Calculations on Ca6MoO8 (space group I4/mmm) with r2SCAN+U and HSE06 yield a static dielectric constant κ of 11.8.
With r2SCAN, we obtain for Mg2AlGa3O8 (space group R-3m) (+4.5% shear strain between [11-20] and [1-100]) a static dielectric constant κ of 9.2.
Calculations on AlIn2N4Sc (space group C2/m) with r2SCAN yield a static dielectric constant κ of 41.4.
With r2SCAN+D3(BJ)-ATM, we obtain for MgB2C2 (space group Pnnm) a static dielectric constant κ of 11.8.
With PBEsol, we obtain for MgRhTiTl (space group F-43m) (remark: doubtful) a static dielectric constant κ of 44.5.
Calculations on BeSe2Zn (space group I-42d) (shear strain of +4.5% between the [110] and [001] directions) with r2SCAN yield a static dielectric constant κ of 8.7.
Calculations on TlInTeS4 (space group I-4) with PBEsol (remark: doubtful) yield a static dielectric constant κ of 20.8.
With r2SCAN, we obtain for spinel CuIn5S8 a static dielectric constant κ of 13.2.
With r2SCAN+U and HSE06, we obtain for Na4FeO3 (space group Cc) a static dielectric constant κ of 7.8.
With r2SCAN, we obtain for Er2O7Sn2 pyrochlore a static dielectric constant κ of 19.2.
Calculations on AgBSSe (space group Cc) with PBEsol yield a static dielectric constant κ of 10.7.
Calculations on AgLiO6Ta2 (space group R3) with r2SCAN yield a static dielectric constant κ of 53.0.
With r2SCAN, we obtain for Li2SrSiO4 (space group P3121) a static dielectric constant κ of 7.8.
Calculations on O3ScSm (space group Pnma) with r2SCAN yield a static dielectric constant κ of 23.9. Measurements on it find a static permittivity of 18 (perovskite, single crystal).
With r2SCAN and r2SCAN+rVV10, we obtain for Ba2Se2SiTe2 (space group P2_1/m) a static dielectric constant κ of 11.4.
Calculations on Na5Cu3Ti4O12 (space group C2/m) with r2SCANh yield a static dielectric constant κ of 19.2.
Calculations on MgNa2Se4Sn (space group I-4) with r2SCAN yield a static dielectric constant κ of 7.5.
Calculations on 15R-SZn (space group R3m) with r2SCAN yield a static dielectric constant κ of 8.4. Experiment gives SZn (phase not stated) a static permittivity of 8.32 (298 K, eps11, clamped, at 10 kHz).
Calculations on Ba2SrTe3 (space group Immm) with r2SCAN and r2SCAN+rVV10 yield a static dielectric constant κ of 11.0.
Calculations on Y2AlInO6 (space group Cm) with r2SCAN yield a static dielectric constant κ of 12.2.
Calculations on BeCuGaSe3 (space group Cm) with r2SCAN yield a static dielectric constant κ of 10.0.
With r2SCAN+U and HSE06, we obtain for Cr2Mn3O12Si3 garnet a static dielectric constant κ of 12.7.
Calculations on bixbyite In2O3 (space group Ia-3) with r2SCAN+D3 yield a static dielectric constant κ of 10.4.
With r2SCAN+U and HSE06, we obtain for Na2Mn2O3 (space group P43212) a static dielectric constant κ of 9.2.
Calculations on Hg2S3Zn (space group Cmc2_1) with r2SCAN yield a static dielectric constant κ of 15.6.
With PBEsol, we obtain for CdCl6CsTl (space group P312) a static dielectric constant κ of 7.3.
With PBEsol, we obtain for Ba2Bi2S5 (space group C2/m) a static dielectric constant κ of 38.4.
Calculations on cubic Na3Sb (space group Fm-3m) with r2SCAN and r2SCAN+rVV10 yield a static dielectric constant κ of 20.2.
With r2SCAN+U and HSE06, we obtain for O3V2 (space group P-1) a static dielectric constant κ of 12.9.
With r2SCAN, we obtain for Sr3Ga3TaSi2O14 (space group P321) a static dielectric constant κ of 13.5. In experiments on it, the static permittivity is 11.8 (langasite type, single crystal, along a, 298 K).
Calculations on OSrTeZn (space group P6_3mc) (+0.75% biaxial strain parallel to (10-10)) with PBEsol yield a static dielectric constant κ of 11.9.
Calculations on HgGa2S2Se2 (space group C2) with PBEsol (remark: doubtful) yield a static dielectric constant κ of 12.5.